According to hybrid DFT (HSE06), CaBiO(PO4) (P-1) has a calculated smallest direct band-gap energy E_g,dir of 4.95 eV, a calculated band gap with SOC of 4.47 eV and a calculated minimum direct band gap with spin-orbit coupling of 4.54 eV. At the r2SCAN+rVV10 level, ZrSeS (Pmn21) shows a bulk modulus of 27.3 GPa. According to hybrid DFT (HSE06), Pb on Al's site in amorphous Al2O3 (mean over sites) (remark: this method failed its lab check; a learned potential made the glass) has a defect U_eff, charge state 0 of -0.33 eV. At the DFT (r2SCAN) level, Rb2LiPO4 (Cmc21) shows a formation energy from the elements of -2.5 eV/atom. At the r2SCAN+rVV10 with HSE06 band edges level, CaCrO4(101) with an AgInSe2(110) overlayer shows a valence band offset of AgInSe2 with respect to CaCrO4 of 2.78 eV and a conduction band offset of AgInSe2 with respect to CaCrO4 of 0.10 eV. According to r2SCAN+rVV10, amorphous Hf52Sc24Si17Al7 oxynitride with 50% N (remark: a learned potential made the glass; this method failed its lab check; its conductivities tend to be low) has a harmonic (Allen-Feldman) thermal conductivity at 100 K of 0.361 W/(m K), a harmonic (Allen-Feldman) thermal conductivity at 150 K of 0.511 W/(m K), a harmonic (Allen-Feldman) thermal conductivity at 200 K of 0.627 W/(m K), a harmonic (Allen-Feldman) thermal conductivity at 250 K of 0.714 W/(m K), a harmonic (Allen-Feldman) thermal conductivity at 400 K of 0.859 W/(m K) and a harmonic (Allen-Feldman) thermal conductivity at 500 K of 0.905 W/(m K). According to DFT (r2SCAN), Y2Au3Ga5 (P-4m2) has an imaginary part of the dielectric constant due to interband transitions at 3 eV of 15 and an imaginary part of the dielectric constant due to interband transitions at 5 eV of 6.3. At the DFT (r2SCAN) level, Nb3RhN (Cmcm) shows a free-carrier plasma energy without interband screening of 3.67 eV, a smallest principal value of unscreened ħω_p of 3.22 eV, a first (lowest) plasmon energy of 15.49 eV, a negative of the ratio of the real to the imaginary part of the permittivity at 633 nm of 0.01, a total solar absorptance of an opaque surface of 38 % and a visible light transmittance of a 10 nm film of 17 %.